First-principles data

[r²SCAN] B2 LuZn: reflectance at a wavelength of 450 nm = 49 %, reflectance at a wavelength of 550 nm = 51 %, reflectance at a wavelength of 633 nm = 52 %, reflectance at a wavelength of 650 nm = 52 %
[r²SCAN] CeZnGeO (space group P4/nmm): reflectance at a wavelength of 450 nm = 22 %, reflectance at a wavelength of 550 nm = 44 %, reflectance at a wavelength of 633 nm = 55 %, reflectance at a wavelength of 650 nm = 56 %
[r²SCAN] Zr3Ag2In4 (space group C2/m): reflectance at a wavelength of 450 nm = 45 %, reflectance at a wavelength of 550 nm = 44 %, reflectance at a wavelength of 633 nm = 47 %, reflectance at a wavelength of 650 nm = 48 %
[r²SCAN] SrCa2Pd6Pt3 (space group R-3m): reflectance at a wavelength of 450 nm = 54 %, reflectance at a wavelength of 550 nm = 60 %, reflectance at a wavelength of 633 nm = 62 %, reflectance at a wavelength of 650 nm = 62 %
[r²SCAN] LiSr2Pd4As3 (space group P-4m2): reflectance at a wavelength of 450 nm = 36 %, reflectance at a wavelength of 550 nm = 47 %, reflectance at a wavelength of 633 nm = 45 %, reflectance at a wavelength of 650 nm = 45 %
[r²SCAN] BaAuAl (space group P213): reflectance at a wavelength of 450 nm = 53 %, reflectance at a wavelength of 550 nm = 52 %, reflectance at a wavelength of 633 nm = 52 %, reflectance at a wavelength of 650 nm = 53 %
[r²SCAN] La3Ni2Sn4 (space group C2/m): reflectance at a wavelength of 450 nm = 43 %, reflectance at a wavelength of 550 nm = 43 %, reflectance at a wavelength of 633 nm = 44 %, reflectance at a wavelength of 650 nm = 44 %
[r²SCAN] HfPt2Zn (space group I4/mmm): reflectance at a wavelength of 450 nm = 55 %, reflectance at a wavelength of 550 nm = 55 %, reflectance at a wavelength of 633 nm = 54 %, reflectance at a wavelength of 650 nm = 53 %
[r²SCAN+rVV10] BaPtSb (space group P63/mmc): reflectance at a wavelength of 450 nm = 39 %, reflectance at a wavelength of 550 nm = 47 %, reflectance at a wavelength of 633 nm = 52 %, reflectance at a wavelength of 650 nm = 54 %
[r²SCAN] YPd5Ga2 (space group Immm): reflectance at a wavelength of 450 nm = 60 %, reflectance at a wavelength of 550 nm = 60 %, reflectance at a wavelength of 633 nm = 61 %, reflectance at a wavelength of 650 nm = 61 %
[r²SCAN] W6AlGe (space group Pm-3): reflectance at a wavelength of 450 nm = 56 %, reflectance at a wavelength of 550 nm = 57 %, reflectance at a wavelength of 633 nm = 55 %, reflectance at a wavelength of 650 nm = 56 %
[r²SCAN] Ta2ReBe2 (space group P4/mbm): reflectance at a wavelength of 450 nm = 51 %, reflectance at a wavelength of 550 nm = 52 %, reflectance at a wavelength of 633 nm = 53 %, reflectance at a wavelength of 650 nm = 53 %
[r²SCAN] HfNb4Mo5 (space group P4/mmm): reflectance at a wavelength of 450 nm = 53 %, reflectance at a wavelength of 550 nm = 54 %, reflectance at a wavelength of 633 nm = 58 %, reflectance at a wavelength of 650 nm = 59 %
[r²SCAN] Sc3ZrNi2 (space group Pmc21): reflectance at a wavelength of 450 nm = 45 %, reflectance at a wavelength of 550 nm = 50 %, reflectance at a wavelength of 633 nm = 50 %, reflectance at a wavelength of 650 nm = 51 %
[r²SCAN] LaAu4Ga2Al (space group R-3m): reflectance at a wavelength of 450 nm = 59 %, reflectance at a wavelength of 550 nm = 63 %, reflectance at a wavelength of 633 nm = 64 %, reflectance at a wavelength of 650 nm = 65 %
[r²SCAN+rVV10] Rb4AuO (space group Cmcm): reflectance at a wavelength of 450 nm = 5 %, reflectance at a wavelength of 550 nm = 4 %, reflectance at a wavelength of 633 nm = 6 %, reflectance at a wavelength of 650 nm = 8 %
[r²SCAN] Sr2RhGa2 (space group C2/m): reflectance at a wavelength of 450 nm = 52 %, reflectance at a wavelength of 550 nm = 56 %, reflectance at a wavelength of 633 nm = 58 %, reflectance at a wavelength of 650 nm = 58 %
[r²SCAN] Ca2RhIn6 (space group P-3m1): reflectance at a wavelength of 450 nm = 55 %, reflectance at a wavelength of 550 nm = 57 %, reflectance at a wavelength of 633 nm = 65 %, reflectance at a wavelength of 650 nm = 68 %
[r²SCAN] Mg9In2Bi (space group P4/mmm): reflectance at a wavelength of 450 nm = 78 %, reflectance at a wavelength of 550 nm = 78 %, reflectance at a wavelength of 633 nm = 77 %, reflectance at a wavelength of 650 nm = 77 %
[r²SCAN] Y2Cu3Sn6 (space group I4mm): reflectance at a wavelength of 450 nm = 59 %, reflectance at a wavelength of 550 nm = 56 %, reflectance at a wavelength of 633 nm = 62 %, reflectance at a wavelength of 650 nm = 63 %
[r²SCAN] Y5ScS6 (space group C2/m): reflectance at a wavelength of 450 nm = 42 %, reflectance at a wavelength of 550 nm = 74 %, reflectance at a wavelength of 633 nm = 84 %, reflectance at a wavelength of 650 nm = 85 %
[r²SCAN] W2Rh3Ir3 (space group Pm): reflectance at a wavelength of 450 nm = 63 %, reflectance at a wavelength of 550 nm = 61 %, reflectance at a wavelength of 633 nm = 60 %, reflectance at a wavelength of 650 nm = 59 %
[r²SCAN] HfTa2Mo3 (space group P4/mmm): reflectance at a wavelength of 450 nm = 46 %, reflectance at a wavelength of 550 nm = 48 %, reflectance at a wavelength of 633 nm = 54 %, reflectance at a wavelength of 650 nm = 56 %
[r²SCAN] Ag5In2Ga4 (space group C2/m): reflectance at a wavelength of 450 nm = 76 %, reflectance at a wavelength of 550 nm = 77 %, reflectance at a wavelength of 633 nm = 78 %, reflectance at a wavelength of 650 nm = 78 %
[r²SCAN] YMg4Ag5 (space group P4/mmm): reflectance at a wavelength of 450 nm = 73 %, reflectance at a wavelength of 550 nm = 62 %, reflectance at a wavelength of 633 nm = 68 %, reflectance at a wavelength of 650 nm = 70 %
[r²SCAN] Zr2V3Si4 (space group P21/c): reflectance at a wavelength of 450 nm = 45 %, reflectance at a wavelength of 550 nm = 47 %, reflectance at a wavelength of 633 nm = 51 %, reflectance at a wavelength of 650 nm = 51 %
[r²SCAN] V2ReRu (space group P4/mmm): reflectance at a wavelength of 450 nm = 59 %, reflectance at a wavelength of 550 nm = 59 %, reflectance at a wavelength of 633 nm = 60 %, reflectance at a wavelength of 650 nm = 61 %
[r²SCAN] LaY2Rh3 (space group P-3m1): reflectance at a wavelength of 450 nm = 42 %, reflectance at a wavelength of 550 nm = 42 %, reflectance at a wavelength of 633 nm = 49 %, reflectance at a wavelength of 650 nm = 51 %
[r²SCAN] Sr2InGe (space group Amm2): reflectance at a wavelength of 450 nm = 46 %, reflectance at a wavelength of 550 nm = 43 %, reflectance at a wavelength of 633 nm = 46 %, reflectance at a wavelength of 650 nm = 46 %
[r²SCAN] Mg6AgAu (space group P-6m2): reflectance at a wavelength of 450 nm = 72 %, reflectance at a wavelength of 550 nm = 76 %, reflectance at a wavelength of 633 nm = 83 %, reflectance at a wavelength of 650 nm = 83 %
[r²SCAN] Pd2Pt6B (space group Fm-3m): reflectance at a wavelength of 450 nm = 60 %, reflectance at a wavelength of 550 nm = 69 %, reflectance at a wavelength of 633 nm = 70 %, reflectance at a wavelength of 650 nm = 71 %
[r²SCAN] VFeIr2 (space group P4/mmm): reflectance at a wavelength of 450 nm = 65 %, reflectance at a wavelength of 550 nm = 66 %, reflectance at a wavelength of 633 nm = 62 %, reflectance at a wavelength of 650 nm = 62 %